Computed values

Sn4Ag3KSi6As12 in R3m, temperature: 300
functional: derived from AMSET without the carriers' screening of phonons (r2SCAN's bands fitted to HSE06's, with spin-orbit coupling), and from the phonons' Boltzmann equation (r2SCAN+rVV10)
dimensionless figure of merit at room temperature, optimised over hole concentration, using the computed phonon thermal conductivity: 0.53